Calculated properties

Calculations on C6H8As2 (space group P2_1/c) with HSE06+D3 yield a conduction-band effective mass of 0.50 m0.
With DFT (r2SCAN), we obtain for Ba4SbSe2Br (space group I4/mmm) (remark: doubtful) a conduction-band effective mass of 0.38 m0.
Calculations on ordered Al0.4Ga0.6Sb0.4As0.6 (space group Cm) with DFT (r2SCAN) yield a conduction-band effective mass of 0.20 m0.
With DFT (r2SCAN), we obtain for ZnCu2SiSSe3 (space group Cm) a conduction-band effective mass of 0.15 m0.
Calculations on MgCd2HgS4 (space group P3m1) with TM yield a conduction-band effective mass of 0.14 m0.
With r2SCAN+D3(BJ), we obtain for Ga4Al4TeSe3S4 (space group P3m1) a conduction-band effective mass of 0.52 m0.
Calculations on Sr2CsCl5 (space group Immm) with r2SCAN+rVV10 yield a conduction-band effective mass of 0.78 m0.
With SCAN, we obtain for FrK2NbO4 (space group I-42m) a conduction-band effective mass of 0.52 m0.
With r2SCAN+rVV10, we obtain for Cs(C2HO4)(C2H2O4)·2H2O (space group P-1) a conduction-band effective mass of 5.60 m0.
Calculations on W3MoSe6Te2 (space group Pmm2) with optB88-vdW (remark: doubtful) yield a conduction-band effective mass of 0.62 m0.
Calculations on CrCu2BaS4 (space group I222) with DFT (r2SCAN) yield a conduction-band effective mass of 13.00 m0.
With mBJ, we obtain for AlSiTaO6 (space group P42nm) a conduction-band effective mass of 1.22 m0.
With r2SCAN+rVV10, we obtain for C13H21Cl2Ir (space group P-1) a conduction-band effective mass of 3.70 m0.
With DFT (r2SCAN), we obtain for Cs2BeO2 (space group C2/m) a conduction-band effective mass of 0.44 m0.
With r2SCAN+rVV10, we obtain for B2H6Br2 (space group P-1) a conduction-band effective mass of 1.80 m0.
With hybrid DFT (HSE06), we obtain for InAlO3 (space group R3c) (-1% biaxial strain in the (0001) plane) a conduction-band effective mass of 0.32 m0.
With TPSS, we obtain for B5N2P2As (space group I-4m2) (remark: doubtful: the gap is so narrow that the bands may be inverted) a conduction-band effective mass of 0.24 m0.
With DFT (r2SCAN), we obtain for BiSbIn2O6 (space group R3) a conduction-band effective mass of 0.84 m0.
With r2SCAN+rVV10, we obtain for KLiI2 (space group Cmcm) a conduction-band effective mass of 0.34 m0.
Calculations on ZnSrPF (space group P4/nmm) with DFT (r2SCAN) yield a conduction-band effective mass of 0.27 m0.
With DFT (r2SCAN), we obtain for SnMgH6 (space group R-3) a conduction-band effective mass of 0.29 m0.
Calculations on AlCuAg2F6 (space group C2/m) with DFT (r2SCAN) yield a conduction-band effective mass of 1.00 m0.
With r2SCAN-L, we obtain for LuBa2PO6 (space group Fm-3m) a conduction-band effective mass of 0.43 m0.
With DFT (r2SCAN), we obtain for TiAg3F7 (space group Cm) a conduction-band effective mass of 0.74 m0.
With DFT (r2SCAN), we obtain for EuRhF6 (space group P-1) a conduction-band effective mass of 11.00 m0.
With DFT (r2SCAN), we obtain for KSi2N3 (space group Cmc2_1) a conduction-band effective mass of 0.67 m0.
With DFT (r2SCAN), we obtain for La2RbTlO4 (space group P-6m2) a conduction-band effective mass of 0.99 m0.
Calculations on AlMnLa3S7 (space group P6_3) with DFT (r2SCAN) yield a conduction-band effective mass of 6.00 m0.
With r2SCAN+rVV10, we obtain for CsHg2Br5 (space group P21/m) a conduction-band effective mass of 0.38 m0.
Calculations on Sc2InGa2N5 (space group C2/m) with DFT (LDA) (remark: doubtful) yield a conduction-band effective mass of 0.52 m0.
With DFT (r2SCAN), we obtain for SnInAlMgO6 (space group R3) a conduction-band effective mass of 0.29 m0.
Calculations on NaAuUTe3 (space group Cmcm) with r2SCAN+rVV10 yield a conduction-band effective mass of 2.00 m0.